According to r²SCAN+rVV10, monoclinic TiSi₂O₆ (C2/c) has a unit cell volume of 415.1 Å³, a number of atoms in the cell of 36 and a volume per atom of 11.53 Å³.
At the PET-MAD-S 1.6+D3(BJ) (machine-learned potential) level, monoclinic AlGa₄AsPSb₃ (Cm) shows a unit cell volume of 507.0 Å³, a number of atoms in the cell of 20 and a volume per atom of 25.35 Å³.
According to SOGGA, rhombohedral AlIn₃N₄ (R3m) has a unit cell volume (hexagonal axes, 24 atoms) of 338.8 Å³.
At the r²SCAN+rVV10 level, orthorhombic AuNa₅Sb₂ (Pmma) shows a unit cell volume (Z = 2) of 424.5 Å³ and a volume per atom of 26.53 Å³.
According to r2SCAN, Rb2MoBr6 (Fm-3m) has a unit cell volume (Z = 4) of 1179 Å³ and a volume per atom of 32.74 Å³.
At the r2SCAN level, tetragonal Ni₂Sm₂Si₂I (P-4m2) shows a unit cell volume of 156.7 Å³ and a number of formula units Z of 1.
At the LDA level, MgCN2 (R-3m) shows a unit cell volume (hexagonal axes, Z = 3) of 127.5 Å³.
At the r2SCAN level, cubic IrFeMnV (F-43m) shows a unit cell volume of 209.6 Å³ and a number of atoms in the cell of 16.
According to PBE+U, monoclinic Mn₅Li₃Na₄O₁₂ (C2/m) has a unit cell volume of 492.0 Å³ and a number of formula units Z of 2.
According to r2SCAN, hexagonal Ni₃N (P-6m2) has a unit cell volume (4 atoms) of 38.14 Å³.
According to EAM (force field), monoclinic Al₂Pt₂CoTi (Pm) (remark: doubtful: it relaxed to a cell whose proportions differ from the given one's by over 8%) has a unit cell volume of 89.39 Å³ and a number of atoms in the cell of 6.
At the HSE06+D3 level, monoclinic AlI₂Br (C2/m) shows a unit cell volume of 716.5 Å³ and a number of atoms in the cell of 16.
According to r2SCAN, orthorhombic Al₂ThLa (Pmmn) has a unit cell volume (8 atoms) of 226.5 Å³ and a volume per atom of 28.31 Å³.
According to r²SCAN+SOC, trigonal Zn₂MgPd₉ (P-3m1) has a unit cell volume (Z = 1) of 176.8 Å³.
At the r2SCAN level, trigonal Hg₂Ta₃Ti₄B₁₂ (P-3m1) shows a unit cell volume of 216.9 Å³ and a number of formula units Z of 1.
According to PET-OMat-S (machine-learned potential), WGeSi (I4mm) has a unit cell volume (6 atoms) of 87.20 Å³.